r2SCAN+rVV10 gives monoclinic Fe<sub>2</sub>SBr<sub>2</sub> (space group C2/m) a density of 4.48 g/cm³, an energy above competing phases of 21 meV/atom, a cohesive energy of 3.79 eV/atom and a states at Fermi level of 0.29 per eV per atom.